Simulation summary

Cs3K3MgF8 (cesium potassium magnesium fluoride) in R-3m, No. 166
functional: r²SCAN
ΔE(VB1–VB2): 0.00 eV

KYGe2Br8 in P-1, No. 2
functional: r2SCAN+rVV10
ΔE(VB1–VB2): 0.01 eV

Tl2ThU3O12 (thallium thorium uranium oxide) in R-3m, No. 166
functional: r²SCAN
ΔE(VB1–VB2): 0.00 eV

CaY2O4 (calcium yttrium oxide) in Pnma, No. 62
functional: r²SCAN
ΔE(VB1–VB2): 0.00 eV

SrZrO3 in R-3
functional: r²SCAN
ΔE(VB1–VB2): 0.01 eV

AgCuSc2O4 (silver copper scandium oxide) in P-6m2, No. 187
functional: r²SCAN
ΔE(VB1–VB2): 0.55 eV

C6H11NO3 in P2_1, No. 4
functional: r2SCAN+rVV10
ΔE(VB1–VB2): 0.00 eV

SrCaSn intermetallic in F-43m, No. 216
functional: r²SCAN
ΔE(VB1–VB2): 0.00 eV

Rb3KNa2Br6 in C2/m
functional: r2SCAN+rVV10
ΔE(VB1–VB2): 0.00 eV

Tl3PmDy2Se6 (thallium promethium dysprosium selenide) in C2/m, No. 12
functional: r2SCAN+rVV10
ΔE(VB1–VB2): 1.02 eV

Rb2SeO4 (dirubidium selenate) in Pnma, No. 62
functional: r²SCAN
ΔE(VB1–VB2): 0.00 eV

BaLaInSe4 in P21/m
functional: r2SCAN+rVV10
ΔE(VB1–VB2): 0.20 eV